Calculated properties

AgCuHgSiS4 (space group I-4), P-on-Si substitution (P_Si), at the allowed chemical potentials that minimize its formation energy
functional: r2SCAN with HSE06 band edges
ΔEf(q = +1) with the Fermi energy at the VBM: -0.48 eV
ΔEf(q = 0) with the Fermi energy at the VBM: 0.96 eV

Gd3InS6 (space group Pnnm)
functional: DFT-r2SCAN
formation energy relative to the convex hull: 0.0 meV/atom
cohesive energy per atom: 5.18 eV atom⁻¹
crystallographic density Dx: 5.91 g/cm3

GeMg4O5 (space group I4/mmm), at p = 15 GPa
functional: DFT-r2SCAN
volume strain εV: -7.925 %

FeNi4Pt7 (space group P-1)
functional: DFT-r2SCAN
average Bader volume per Fe atom: 9.5 Å^3
average Bader volume per Ni atom: 10.3 Å^3
average Bader volume per Pt atom: 16.3 Å^3

Ca19In8N7 (111) surface (space group Fm-3m), N-terminated, with Ca6In3 beneath and, on the other side, Ca6In3-terminated, with 3 N beneath
functional: DFT-r2SCAN
mean surface energy γ: 0.85 J/m2
mean direction-averaged surface stress (tensile positive): -0.2 N/m

Mg2CdTe3 (space group Cc)
functional: GW (G₀W₀@r2SCAN)
calculated band-gap energy: 3.3 eV

BiSb3Te6 (space group Pm)
functional: AK13
reciprocal of the direction-averaged inverse hole effective mass: 0.121 m_e

CaCuO2 (space group Cmmm)
functional: r2SCAN+U
calculated direct band gap: 1.78 eV

CdPtUO6 (space group P-31c)
functional: DFT-r2SCAN
V/N: 13 A^3/atom

Li4ZnFeO6 (space group C2)
functional: DFT-HSE06
maximum absolute site-projected moment within Fe spheres: 2.67 Bohr magnetons
maximum absolute site-projected moment within O spheres: 0.24 Bohr magnetons
maximum absolute site-projected moment within Zn spheres: 0.17 Bohr magnetons

KNa2Au3SbP (space group R3m)
functional: PET-OMat-S+D3(BJ) (machine-learned potential)
V/N: 24 A^3/atom

NbRh7 (space group Fm-3m)
functional: DFT-r2SCAN
D(E) averaged from about 0.4 eV below to about 0.4 eV above EF: 1.016 states/eV per atom

Ba12RhAu5 (space group C2/m)
functional: r2SCAN+rVV10
calculated band-gap energy: 0.0 eV

F-43m InP(100) on I-4 Cu2ZnSnSe4(100)
functional: r2SCAN+rVV10
minimum distance across the interface d_min: 2.21 angstrom

quadruple perovskite BiCu3Cr4O12 (space group Im-3)
functional: r2SCAN+U
elastic tensor component C11: 403 GPa
elastic tensor component C12: 136 GPa
elastic tensor component C44: 109 GPa

Mg2Co2Ge (space group P4/mbm)
functional: DFT-r2SCAN
remark: With all its spins parallel, the crystal lies 50 meV per spin above this order in r2SCAN, which is far more than in the model. So its spins don't follow the model, and none of these values can be relied on
paramagnetic Curie–Weiss temperature: 1010 K

BaMg4Sn3 (space group P4/mmm)
functional: DFT-r2SCAN
N(EF) including spin-orbit coupling: 0.10 per eV per atom

h-BN (space group P63/mmc), interstitial As atom (As_i)
functional: DD-RSH-CAM
remark: further charges may be stable
triple donor level (3+/2+) above Ev: 0.36 eV
triple donor level (3+/2+) below Ec: 6.38 eV
double donor level (2+/+) above Ev: 1.09 eV
double donor level (2+/+) below Ec: 5.64 eV
donor level (+/0) above Ev: 2.97 eV
donor level (+/0) below Ec: 3.77 eV

Hf2AgC (space group Cmcm)
functional: DFT-r2SCAN
V/N: 16 A^3/atom

NiAu2Bi4 (space group R-3m)
functional: r2SCAN+rVV10
Ni–Bi nearest-neighbor distance: 2.71 angstrom
Ni–Au nearest-neighbor distance: 2.85 angstrom
Au–Bi nearest-neighbor distance: 2.89 angstrom

MnScInTe3 (space group P21/m)
functional: r2SCAN+rVV10
electron effective mass at 8° from the normal to the ab plane: 0.88 m_e
effective mass of electrons at an angle of 8° to the crystallographic a axis: 1.4 m_e
electron effective mass me* along the b direction: 1.4 m_e

LaRuNiP2 (space group I-4m2)
functional: WC
D(E) averaged from about 0.2 eV below to about 0.2 eV above EF: 0.825 states/eV per atom

CuAu-ordered InGaSb2 (space group P-4m2), Fe on In's site
functional: r2SCAN+rVV10, against HSE06's band edges
acceptor ionization energy: 0.22 eV
deepest defect transition level, from the nearer of the VBM and CBM: 0.18 eV

Ta4ZnSi (space group I422)
functional: DFT-r2SCAN
calculated band-gap energy: 0.0 eV